DFT results

Q: What does r2SCAN meta-GGA give for Cs2Co2Zn4O7 (P42/mnm)?
A: The total magnetic moment is 0.00 μB/formula unit.

Task: estimate the DFT-LDA result for Sr4CoCuAg2N2 (I4/mmm) (remark: another spin order may be lower).
Answer: total magnetic moment 0.69 μB per formula unit

Task: estimate the r2SCAN+rVV10 result for CuMg(OH)2F2 (Fdd2).
Answer: total spin moment 0.00 μB/formula unit

Q: What does r2SCAN meta-GGA give for Cu3Au-type NaPb3?
A: The net magnetic moment is 0.00 μB per formula unit.

Task: estimate the r2SCAN+rVV10 result for CuGa (Cmcm).
Answer: total spin moment per formula unit 0.00 μB

Task: estimate the r2SCAN+rVV10 result for Ba4CuGaSi2 (Amm2).
Answer: magnetic moment per formula unit 0.00 μB

Q: What does r2SCAN+D4 give for BiAs (R32)?
A: The net magnetic moment is 0.00 μB/formula unit.

Q: What does r2SCAN+rVV10 give for YC3N5 (Pmmn)?
A: The total magnetization is 0.00 μB per formula unit.